Computed values

1. vanadium fluoride (V3F10) [C2/m, monoclinic]: r2SCAN+U net magnetisation 5.00 μB per formula unit
2. lanthanum molybdenum oxide (La2MoO6) [R-3, rhombohedral]: r²SCAN magnetic moment 0.00 μB per formula unit
3. Co3As4O6F6 [I-43m, cubic]: r²SCAN (remark: another spin order may be lower) net moment 3.00 μB/formula unit
4. Ag24MnP24S23 [P1]: r²SCAN (remark: the magnetic order is undecided) total spin moment per formula unit 5.00 μB
5. Pd4Zn3 [R-3]: r²SCAN total spin moment per formula unit 0.00 μB
6. intermetallic Fe2Pd7Pt2 [P-1, triclinic]: r²SCAN net magnetisation 9.77 μB per formula unit
7. manganese gallium aluminum boride (Mn4GaAlB4) [Cmmm, orthorhombic]: GGA-PBEsol (remark: another spin order may be lower) magnetic moment 1.41 μB/formula unit
8. Mo2O6·H2O [P21]: r2SCAN+rVV10 total spin moment 0.00 μB per formula unit